Calculations on ZrTiVO6 (space group Ama2) with r2SCAN+U yield a magnetic moment of 0.00 μB/formula unit.
With r2SCAN+D3, we obtain for Sb2OF4 (space group Cm) a net moment per formula unit of 0.00 μB.
With r²SCAN, we obtain for Ba3MgHf6Ta2O21 (space group P63/mcm) a magnetic moment of 0.00 μB/formula unit.
Calculations on Ni4Cu (space group I4/m) with BEEF-vdW yield a net magnetic moment of 2.07 μB per formula unit.
With r2SCAN+rVV10, we obtain for cubic Rb3Sb (space group Fm-3m) a magnetic moment per formula unit of 0.00 μB.
With r2SCAN+rVV10, we obtain for Mg2Mn2SiGe (space group Imma) (remark: not the ground state) a total magnetic moment of 6.57 μB/formula unit.
With r2SCAN+rVV10, we obtain for PbBe4O5 (space group P-421m) a magnetic moment of 0.00 μB/formula unit.
With r2SCAN+U, we obtain for Rb2Fe2O5 (space group I213) a net moment of 0.00 μB/formula unit.
Calculations on Zr2AsS (space group R-3m) with r2SCAN+rVV10 yield a magnetic moment per formula unit of 0.00 μB.
Calculations on Mg5CdBi4 (space group P-4m2) with r²SCAN yield a net magnetic moment of 0.00 μB/formula unit.
Calculations on KBBr4 (space group Pmn21) with GGA-PBE yield a total magnetization per formula unit of 0.00 Bohr magnetons.
Calculations on RhCo2Ni (space group P4mm) with rMS-RPBEl (remark: another spin order may be lower) yield a magnetic moment of 5.15 μB per formula unit.
Calculations on Mg6NiPd5 (space group P-3m1) with r²SCAN yield a net magnetic moment of 0.00 μB per formula unit.
With GGA-PBEsol, we obtain for YCd2 (space group P6/mmm) a net moment per formula unit of 0.00 μB.
Calculations on La4In3 (space group I4/mmm) with r²SCAN (remark: the magnetic order is undecided) yield a net magnetic moment of 2.00 μB/formula unit.
With AM05, we obtain for La2CoTiO6 (space group P4/mmm) (remark: doubtful; another spin order may be lower) a net magnetic moment of 0.54 μB per formula unit.
Calculations on Cr4MnRh15 (space group P4/mmm) with r²SCAN yield a total magnetic moment of 0.00 μB/formula unit.
Calculations on K2RuCl4Br2 (space group I4/mmm) with r2SCAN+D3(BJ)-ATM (remark: another spin order may be lower) yield a net moment per formula unit of 2.00 μB.
With r²SCAN, we obtain for ThHg2Sn (space group P4/mmm) a total spin moment per formula unit of 0.00 μB.
Calculations on Mg5Pd6Si (space group Cmmm) with r²SCAN yield a total spin moment of 0.00 μB per formula unit.
Calculations on Sc7TiV7O28(CO4) (space group Fmm2) with r²SCAN yield a total magnetization per formula unit of 0.00 Bohr magnetons.
Calculations on CsLiFe2O4 (space group Pma2) with r²SCAN yield a total spin moment of 0.00 μB per formula unit.
With r2SCAN+rVV10, we obtain for Ag3Cd5Ga9Te20 (space group R3) a magnetic moment per formula unit of 0.00 μB.
Calculations on KCu3Te2 (space group C2/m) with GGA-PBE yield a total magnetic moment per formula unit of 0.00 μB.
With r²SCAN, we obtain for TiIn3 (space group I4/mmm) a total magnetic moment of 0.00 μB per formula unit.
With r²SCAN, we obtain for NaNbO3 (space group Pna21) a total magnetic moment per formula unit of 0.00 μB.
With r2SCAN+rVV10, we obtain for NaSbN2 (space group I-42d) a magnetic moment of 0.00 μB/formula unit.
Calculations on WMo2O6 (space group P42/mnm) with r2SCAN+U+rVV10 yield a total magnetic moment of 0.00 μB/formula unit.
Calculations on LiCuZnSi (space group F-43m) with r²SCAN yield a magnetic moment per formula unit of 0.00 μB.
With r²SCAN, we obtain for Na5TlSe4 (space group C2) a total magnetic moment of 0.00 μB/formula unit.
Calculations on Pb3FeAs8O24 (space group P2/m) with r2SCAN+U (remark: the magnetic order is undecided) yield a total spin moment per formula unit of 4.00 μB.
Calculations on TiSi2 (space group Fm-3m) with GGA-PBE yield a magnetic moment of 0.39 μB per formula unit.